First-principles data

At the r2SCAN level, Ca2AgSi (space group Fm-3m) shows an absorption cross section per unit volume of a small sphere in water from 400 to 700 nm of 19 μm²/μm³ and an absorption cross section per unit volume of a small sphere in water from 700 to 1350 nm of 7.3 μm²/μm³.
According to r2SCAN+rVV10, Sn4MgTe5 (space group I4/m) has a volume of 30.7 Å³ per atom.
According to r2SCAN, AlGaPdNi (space group P4mm) has a real permittivity ε′ at 633 nm of -1.7 and an imaginary part of the dielectric function at 633 nm of 7.1.
According to HSE06 with spin–orbit coupling, electrons in the conduction band of stannite-type SnHgCu2S4 has a (S²σ/τ)_max at T = 900 K subject to abs(S) ≥ 100 μV/K of 6.7 ×10¹⁰ W/(m K² s).
According to HSE06, Al3KFr2F12 (space group R-3m) has a calculated smallest direct gap of 8.99 eV, a calculated E_g (with SOC) of 8.87 eV and a calculated minimum vertical band gap in the presence of SOC of 8.87 eV.
At the HSE06 level, ZnPt2Si2 (space group P-3m1) (at 8 GPa) shows a calculated E_gap of 0.00 eV.
According to r2SCAN with HSE06 band edges, C on O's site in Pb2B2O5 (space group P1) (site 1a at 0.9 0.43 0.41, in the growth that favours it most) (remark: further charges may be stable) has a formation energy in the +4 charge state with the Fermi level at the valence band maximum of -3.80 eV, a formation energy in the +3 charge state with the Fermi level at the valence band maximum of -2.20 eV, a formation energy in the +1 charge state with the Fermi level at the valence band maximum of 2.00 eV, a formation energy in the 0 charge state with the Fermi level at the valence band maximum of 4.26 eV and a formation energy in the -1 charge state with the Fermi level at the valence band maximum of 6.81 eV.
At the r2SCAN level, CaZrS3O12 (space group R3c) (remark: signs depend on the cell's orientation) shows an ionic contribution to the Pockels coefficient r13 of -1.36 pm/V, an ionic contribution to the Pockels coefficient r22 of -0.72 pm/V, an ionic contribution to the Pockels coefficient r33 of 0.62 pm/V and an ionic contribution to the Pockels coefficient r51 of -0.19 pm/V.
At the r2SCAN+rVV10 level, Fe2Cs3S4 (space group Pnma) shows an upper limit of the phonon spectrum of 365 cm-1, a highest LO phonon frequency at Γ of 365 cm-1, a phonon band center of 159 cm-1, a Debye temperature from the first moment of the phonon density of states of 305 K, a largest frequency gap in the phonon band structure of 45 cm-1 and an energy of zero-point lattice vibrations of 29.6 meV/atom.
According to HSE06, Ag3RbTe2(010) (space group C2/m) (top layer Ag3RbTe2, then Ag3RbTe2, from the bulk band edges) has a CBM depth below vacuum of 3.59 eV.
At the r2SCAN level, PtRhBa2 (space group Amm2) shows a reflectivity at 450 nm of 45 %, a reflectivity at 550 nm of 41 %, a reflectivity at 633 nm of 43 % and a reflectivity at 650 nm of 44 %.
At the r2SCAN with spin–orbit coupling level, MnRbSe2 (space group I-4m2) shows a MCA constant of -1.04 MJ/m³, a magnetocrystalline energy of -0.72 meV per magnetic atom and a spin magnetisation of 0.42 T.
According to HISS, MnCaSb2(100) (space group P4/nmm) (6.4 Å film) (remark: not the ground state; doubtful) has a vacuum work function of 4.09 eV.
According to rVV10, PtHfSSe3 (space group Pm) has a lowest zone-centre optic mode frequency (negative when imaginary) of 62.18 cm-1.
According to r2SCAN, rutile iridium dioxide has a thermal expansion coefficient along the a axis at 300 K of 4.0 ×10⁻⁶ K⁻¹, a linear thermal expansion coefficient α_b at 300 K of 4.0 ×10⁻⁶ K⁻¹ and a coefficient of thermal expansion (CTE) in the c direction at 300 K of 2.0 ×10⁻⁶ K⁻¹. Experiment gives it a linear thermal expansion coefficient of 3.8 10⁻⁶/K (in the basal plane, 300 K) and a linear thermal expansion coefficient of 1.7 10⁻⁶/K (along c, 300 K).
At the r2SCAN level, VBi6O12 (space group R-3) shows an imaginary part of the interband dielectric function at 0.5 eV of 3.5, an imaginary part of the interband dielectric function at 0.75 eV of 3.6, an imaginary part of the interband dielectric function at 1 eV of 2.4, an imaginary part of the interband dielectric function at 1.25 eV of 1.4, an imaginary part of the interband dielectric function at 1.5 eV of 1.5 and an imaginary part of the interband dielectric function at 2 eV of 6.6.
According to r2SCAN+U shifted to the HSE06 gap, lithium vanadium oxyphosphate (LiVO(PO4)) (space group P-1) has a long-wavelength index of refraction of 1.86, an electronic part of the relative permittivity (ε_el) of 3.46, a RI at 589 nm of 1.90, an optical anisotropy Δn in the long-wavelength limit of 0.213, a refractive-index anisotropy at 589 nm of 0.236 and an Abbe coefficient of 29.
At the r2SCAN+rVV10 level, C13H12N4O (space group P-1) shows a 2p orbital population per N atom (occupied states) of 3.3 and a VBM-referenced center of mass of the occupied N 2p partial DOS of -4.34 eV.
According to r2SCAN+U, FeMgBaF7 (space group P21/c) has a Mg NQCC (absolute value) of 5.85 MHz, a highest nuclear quadrupole resonance frequency of magnesium of 1.75 MHz, an iron electric field gradient (V_zz) of -2.27 ×10²¹ V/m² and a η_Q(Fe) of 0.03.
According to r2SCAN+rVV10 with HSE06 band edges, a rhombohedral Ga7Te10 (01-12)/cubic PbS (110) heterostructure has a VBO (Ga7Te10 − PbS) of 0.0859 eV and a CBO (Ga7Te10 − PbS) of 1.13 eV.
According to r2SCAN, Hf5Ge3(101) (space group I4/mcm) has a vacuum work function of 3.72 eV.
At the r2SCAN+rVV10 level, CaSr2Te3 (space group Immm) (at 300 K) shows a 100 × F_cubic/F_harmonic at classical thermal displacements of 20, a 100 × τ_4ph⁻¹/τ_total⁻¹ for heat-carrying modes of 11 and a 100 × κ_C/(κ_P + κ_C) of 2.
According to r2SCAN+U, VNbF6 (space group P-1) has an electron effective mass of 9.40 m_e.
According to r2SCAN+rVV10, Ba3Si2N2 (space group P21/m) has a plasma frequency of 1.92 eV, a root-mean-square Fermi velocity of 4.10 ×10⁵ m/s, a ρ·λ of 55.0 ×10⁻¹⁶ Ω m², a lowest plasma frequency ω_p of 0.39 eV, a plasma frequency along the direction where it is highest of 3.22 eV and a resistivity–mean free path product along the best axis of 19.4 ×10⁻¹⁶ Ω m².
According to r2SCAN, MgPdGa (space group P-6m2) has a reflectivity at 450 nm of 57 %, a reflectivity at 550 nm of 59 %, a reflectivity at 633 nm of 65 % and a reflectivity at 650 nm of 65 %.
According to PBEsol+DMFT at 600 K with a fixed double counting, Pd2NiCo (space group P4/mmm) has a minimum of the magnetic-ion character at the VBM and at the CBM (DMFT, 0 if gapless or if the gap is set by a wide band) of 0.00 % and a site-averaged persistent magnetic moment μ_Co in DMFT of 1.81 μB.
According to r2SCAN, the (101) surface of Cu2HgSiS4 (space group I-42m) has a surface energy of 0.46 J m⁻².
At the r2SCAN+rVV10 level, RbNa2SmI6 (space group R3) (remark: 4f levels left out) shows an energy above the convex hull of 45 meV/atom, a density of 4.13 g/cm³ and a formation enthalpy with spin-orbit coupling of -1.539 eV atom⁻¹.
At the r2SCAN level, FeBaN3 (space group Pmc21) shows an energy above the convex hull of 109 meV/atom, a cohesive energy of the solid of 4.64 eV atom⁻¹ and a density of 4.45 g/cm³.
According to r2SCAN, Mn on Ga's site next to interstitial Be in wurtzite GaN (space group P63mc) has a (3+/2+) thermodynamic transition level above the valence band edge of -0.05 eV and a (2+/+) thermodynamic transition level above the valence band edge of 0.50 eV.
According to r2SCAN, ZnRh2Ta (space group I4/mmm) has a critical temperature T_c (Coulomb pseudopotential μ* = 0.10) of 0.00 K and a critical temperature T_c (Coulomb pseudopotential μ* = 0.16) of 0.00 K.
At the HSE06 with spin–orbit coupling level, hole transport in cesium hydrogen sulfide (CsSH) (space group I4/m) shows a S at carrier concentration 1e+18 cm⁻³ and T = 600 K of 751 μV K⁻¹, a S at carrier concentration 1e+19 cm⁻³ and T = 600 K of 553 μV K⁻¹, a S at carrier concentration 1e+20 cm⁻³ and T = 600 K of 359 μV K⁻¹ and a S at carrier concentration 1e+21 cm⁻³ and T = 600 K of 191 μV K⁻¹.